Simulation summary

AgCa2F8La in I4/mmm, #139, Se_F | r2SCAN, against HSE06's band edges | EA − EV: 2.62 eV | ionisation energy of the defect's deepest level with respect to the closer band edge: 2.62 eV | defect luminescence band maximum: 1.78 eV | classical capture barrier height in the configuration coordinate diagram: 0.69 eV